HSE06+SOC run on SnAu2BaS4 in I222 finished: relaxation-time-normalized electrical conductivity of the undoped crystal parallel to the a axis at 900 K = 0.00037 ×10¹⁸ per Ω m s, undoped conductivity σ along lattice vector b divided by scattering time τ at 900 K = 0.00050 ×10¹⁸ per Ω m s, undoped electrical conductivity over relaxation time along the c axis at 900 K = 0.00039 ×10¹⁸ per Ω m s
r2SCAN+SOC run on Ge2Sb2Se5 in P-3m1 (remark: The undoped crystal's own electrons and holes change the coefficient by 10 μV/K or more up to 10¹⁸ per cm³ at 600 K and up to 10¹⁹ at 900 K, and the second set's often at heavier doping and lower temperature too. Those values hang on the gap, and on giving electrons and holes the same relaxation time. r2SCAN usually makes a gap too narrow. HSE06 gives these bands a gap of 0.38 eV) finished: relaxation-time-normalized electrical conductivity of the undoped crystal parallel to the a axis at 300 K = 0.0052 ×10¹⁸ per Ω m s, relaxation-time-normalized electrical conductivity of the undoped crystal parallel to the a axis at 600 K = 0.24 ×10¹⁸ per Ω m s, relaxation-time-normalized electrical conductivity of the undoped crystal parallel to the a axis at 900 K = 1.3 ×10¹⁸ per Ω m s, undoped electrical conductivity over relaxation time along the c axis at 300 K = 0.0017 ×10¹⁸ per Ω m s, undoped electrical conductivity over relaxation time along the c axis at 600 K = 0.086 ×10¹⁸ per Ω m s, undoped electrical conductivity over relaxation time along the c axis at 900 K = 0.56 ×10¹⁸ per Ω m s
r2SCAN+SOC run on ScSbSe3 in R3m (remark: The undoped crystal's own electrons and holes change the coefficient by 10 μV/K or more up to 10¹⁸ per cm³ at 900 K, and the second set's often at heavier doping and lower temperature too. Those values hang on the gap, and on giving electrons and holes the same relaxation time. r2SCAN usually makes a gap too narrow. HSE06 gives these bands a gap of 0.98 eV) finished: σ/τ at zero doping and T = 600 K = 0.0014 ×10¹⁸ per Ω m s, σ/τ at zero doping and T = 900 K = 0.038 ×10¹⁸ per Ω m s
HSE06+SOC run on NbAu3Te2Se2 in Cmm2 finished: relaxation-time-normalized electrical conductivity of the undoped crystal parallel to the a axis at 900 K = 0.0010 ×10¹⁸ per Ω m s, undoped conductivity σ along lattice vector b divided by scattering time τ at 900 K = 0.00078 ×10¹⁸ per Ω m s, undoped electrical conductivity over relaxation time along the c axis at 900 K = 0.00073 ×10¹⁸ per Ω m s